At the r2SCAN+D3(BJ) level, Ag2MgSiTe4 (I-42m, No. 121) (uniaxial [110] strain of -1.5%) shows a calculated minimum direct band gap of 0.977 eV.

According to r2SCAN+rVV10 and r2SCAN, Sn2CaO3 (Pnma, No. 62) has a Fröhlich coupling constant α for electrons of 1.01, an e⁻ polaron binding energy of 64 meV, a polaronic electron mass of 0.63 mₑ, a Fröhlich polaron coupling constant for holes of 1.55, a binding energy of the hole polaron of 98 meV and a hole effective mass including the polaron correction of 1.7 mₑ.

At the r²SCAN level, a neutral native Zn interstitial (Zn_i) in ZnHf5Sb3 (P63/mcm, No. 193) (supercell of 36 atoms) shows a DOS within ~0.4 eV of EF of 0.421 states/eV per atom.

At the HSE06 level, C14H6CoKN2O8 (I41/a) shows a calculated E_gap of 4.6 eV.

At the r²SCAN level, VNiPt4 (Cmmm) shows an unscreened free-carrier plasma energy ħω_p of 4.39 eV, a lowest unscreened intraband plasma energy over electric-field directions of 3.20 eV, a −Re(ε)/Im(ε) at a wavelength of 633 nm of 0.35, a fraction of incident sunlight absorbed by an opaque specimen of 29 %, a visible light transmittance of a 10 nm film of 9 % and a width of the hyperbolic region of 0.00 eV.

According to r²SCAN, lithium trisilicate (Pbcm, No. 57) has a calculated E_gap of 6.0 eV.

According to r²SCAN, Nb5Si3B (P63/mcm) has an unscreened free-carrier plasma energy ħω_p of 3.52 eV, a lowest unscreened intraband plasma energy over electric-field directions of 3.36 eV, a lowest volume plasmon energy Ep of 21.49 eV, a fraction of incident sunlight absorbed by an opaque specimen of 41 %, a visible light transmittance of a 10 nm film of 22 % and a width of the hyperbolic region of 0.00 eV.

At the r²SCAN level, CuCoTa4 (P4/mcc, No. 124) shows a formation enthalpy of -0.1 eV/atom.

At the r²SCAN level, CaBa3Sb2O9 (P-3m1, No. 164) shows an energy above the convex hull of 7 meV/atom, a cohesive energy per atom of 5.17 eV/atom, a density of 6.37 g/cm³ and a formation energy per atom including spin-orbit coupling of -2.575 eV/atom.

According to r2SCAN+rVV10, La4As3Se (I4/mmm, No. 139) has an unscreened free-carrier plasma energy ħω_p of 3.23 eV, a lowest unscreened intraband plasma energy over electric-field directions of 3.11 eV, a lowest volume plasmon energy Ep of 1.04 eV, an optical transparency window width ΔE above the plasmon of 0.39 eV, a fraction of incident sunlight absorbed by an opaque specimen of 66 % and a visible light transmittance of a 10 nm film of 49 %.

At the r2SCAN+rVV10 level, Bi4PdRh3Sr2 (P-4m2, No. 115) shows a DOS(EF) (with SOC) of 0.62 per eV per atom.

At the r2SCAN+rVV10 level, Li (110)/Pd2Si (10−11) (remark: this method failed its lab check) shows an ideal work of separation of 2.29 J/m2, a work of adhesion (lesser of the work of separation and twice the metal surface energy) of 1.10 J/m2 and a contact angle (CA) of 0 °.

At the HSEsol level, Pd3NiRu4P4 (P-43m, No. 215) shows a calculated E_gap of 0.0 eV.

At the HSE06, without spin-orbit coupling level, PdSm2O4 (P21/c, No. 14) (light: 405, lifetime: 1, gap: HSE06, bands: semilocal) (remark: 4f levels left out) shows a calculated cell absorber Eg of 1.66 eV.

At the r²SCAN level, SrCoNi2 (R-3m) shows a modulus of rigidity of 33.7 GPa, a Young modulus of 87.7 GPa, a transverse contraction ratio of 0.30, a density of 5.90 g/cm³, a hydrostatic bulk modulus of 70.7 GPa and an A^U of 3.9.

According to r²SCAN, BiRu2Sc (Fm-3m, No. 225) has a σ_abs/V for a small spherical nanoparticle in water at λ = 400–700 nm of 9.5 μm²/μm³ and a σ_abs/V for a small spherical nanoparticle in water at λ = 700–1350 nm of 2.2 μm²/μm³.

At the r²SCAN level, CaPt2Zn2 (I4/mmm) shows an imaginary part of the interband dielectric function at 3 eV of 7.2 and an imaginary part of the interband dielectric function at 5 eV of 4.8.

According to r2SCAN+rVV10, cubic YZn (110)/cubic HfO2 (110) (remark: this method failed a lab check: work of separation) has an ideal work of separation of 2.70 J/m2.

At the GW (G₀W₀@PBEsol) level, 3R-copper indium oxide (uniaxial [0001] strain of +0.5%) shows a calculated minimum direct band gap of 1.894 eV.

According to r2SCAN with HSE06 band edges, Al2O3 with a Hf3Ag metal gate (remark: a learned potential made the glass; doubtful) has a ΦBp of 4.722 eV.

At the r2SCAN+rVV10 level, AuInSe2 (I-42m) shows a B0 of 26 GPa.

According to r2SCAN+rVV10, melt-quenched amorphous Sn8As18Sb11Se63 (remark: a learned potential made the glass; this method failed its lab check; its conductivities tend to be low) has a thermal conductivity at 100 K from Allen-Feldman theory of 0.137 W/m·K, a thermal conductivity at 150 K from Allen-Feldman theory of 0.146 W/m·K, a thermal conductivity at 200 K from Allen-Feldman theory of 0.150 W/m·K, a thermal conductivity at 250 K from Allen-Feldman theory of 0.152 W/m·K, a thermal conductivity at 400 K from Allen-Feldman theory of 0.154 W/m·K and a thermal conductivity at 500 K from Allen-Feldman theory of 0.154 W/m·K.

According to r²SCAN, AuAgPd (C2, No. 5) has a DOS(EF) (with SOC) of 0.31 per eV per atom.

According to r2SCAN+rVV10 with HSE06 band edges, a S-for-O substitution (S_O) in antimony(III) phosphate (P21/m, No. 11) (Wyckoff position 2e at (0.39, 0.25, 0.55)) (remark: further charges may be stable) has a FWHM at 300 K of the luminescence from electron capture by a centre of charge +1 of 0.64 eV.